{"compound": "NaMgAgF6", "space_group": "P312", "method": "LDA", "volume of the conventional unit cell (Z = 1) [Å³]": 109.4}
{"compound": "LaRu2Si2", "space_group": "I4/mmm", "method": "PBEsol", "volume of the conventional unit cell (10 atoms) [Å³]": 173.6}
{"compound": "LaPrAg2O5", "space_group": "Cm", "method": "SevenNet-0 (machine-learned potential)", "volume of the conventional unit cell (Z = 2) [Å³]": 279.4}
{"compound": "CrNbO2S2", "space_group": "Cmmm", "method": "MACE-MPA-0 (machine-learned potential)", "volume of the conventional unit cell (Z = 2) [Å³]": 184.3}
{"compound": "Ti6O11", "space_group": "Pm", "method": "r2SCAN+U", "volume of the conventional unit cell (Z = 1) [Å³]": 202.5, "volume per atom [Å³]": 11.91}
{"compound": "zinc-blende ZnTe", "method": "PET-MAD-S 1.6 (machine-learned potential)", "volume of the conventional unit cell (Z = 4) [Å³]": 228.1}
{"compound": "LaYFe2CSi2", "space_group": "Cm", "method": "PBEsol", "volume of the conventional unit cell (14 atoms) [Å³]": 223.5}
{"compound": "ZrTa2C3", "space_group": "P-3m1", "method": "MACE-MPA-0 (machine-learned potential)", "volume of the conventional unit cell (Z = 1) [Å³]": 70.28, "volume per atom [Å³]": 11.71}
{"compound": "FeCrO4", "space_group": "I-4", "method": "r2SCAN+U", "volume of the conventional unit cell (12 atoms) [Å³]": 223.3}
{"compound": "NaSmO2", "space_group": "I41/amd", "method": "SevenNet-l3i5 (machine-learned potential)", "volume of the conventional unit cell (Z = 4) [Å³]": 241.3, "volume per atom [Å³]": 15.08}
{"compound": "SrBaHf2O6", "space_group": "P4/mmm", "method": "PET-OMAD-S+D3(BJ) (machine-learned potential)", "volume of the conventional unit cell [Å³]": 137.9, "number of atoms in the cell": 10}
{"compound": "AgTi2S4", "space_group": "P3m1", "method": "vdW-DF-cx", "volume of the conventional unit cell (7 atoms) [Å³]": 124.5, "volume per atom [Å³]": 17.79}
{"compound": "LiNbCl6", "space_group": "R-3", "method": "PBEsol", "volume of the conventional unit cell (hexagonal axes) [Å³]": 556.7, "number of atoms in the cell": 24, "volume per atom [Å³]": 23.20}
{"compound": "TiRuAl2", "space_group": "F-43m", "method": "PBEsol", "volume of the conventional unit cell [Å³]": 226.4, "number of atoms in the cell": 16}
{"compound": "Li4UZrN4", "space_group": "P-3m1", "method": "r2SCAN", "volume of the conventional unit cell (10 atoms) [Å³]": 108.3}
{"compound": "L10 PdPt", "method": "MACE-MPA-0 (machine-learned potential)", "volume of the conventional unit cell [Å³]": 30.88, "number of formula units Z": 1}
{"compound": "Ba2LuInSe5", "space_group": "Cmc21", "method": "r2SCAN+rVV10", "volume of the conventional unit cell (36 atoms) [Å³]": 1054}
{"compound": "RuSi", "space_group": "C2/m", "method": "HSE12s", "volume of the conventional unit cell [Å³]": 114.0, "number of formula units Z": 4, "volume per atom [Å³]": 14.26}
{"compound": "HAlO2", "space_group": "R3m", "method": "HSE06", "volume of the conventional unit cell (hexagonal axes, 12 atoms) [Å³]": 94.26, "volume per atom [Å³]": 7.855}
{"compound": "Hf6AgBi2", "space_group": "P-62m", "method": "PBE", "volume of the conventional unit cell (9 atoms) [Å³]": 202.8, "volume per atom [Å³]": 22.53}
{"compound": "In4GeO8", "space_group": "C2/m", "method": "MACE-MPA-0 (machine-learned potential)", "volume of the conventional unit cell (Z = 2) [Å³]": 367.7, "volume per atom [Å³]": 14.14}
{"compound": "Y2Sc3N5", "space_group": "Immm", "method": "PBEsol", "volume of the conventional unit cell [Å³]": 249.1, "number of atoms in the cell": 20, "volume per atom [Å³]": 12.46}
{"compound": "ThWB4", "space_group": "Cmmm", "method": "r2SCAN", "volume of the conventional unit cell (Z = 4) [Å³]": 272.8}
{"compound": "ScZr3N4", "space_group": "Pm-3m", "method": "PBEsol", "volume of the conventional unit cell [Å³]": 92.96, "number of atoms in the cell": 8}